First-principles data

Sr₂YPt₄Zn₃ in P4̄m2, #115 by DFT (r2SCAN) → resistivity × MFP, worst axis 20.8 ×10⁻¹⁶ Ω m²
Fe₅Co₆Si in Immm, #71 by DFT (r2SCAN) → maximum magnetic moment on an individual atom 3.14 Bohr magnetons, magnetic polarization J 2.18 T, abs(P(EF)) 5 %, energetic preference for ferromagnetism over the lowest-lying alternative ordering 157 meV per magnetic atom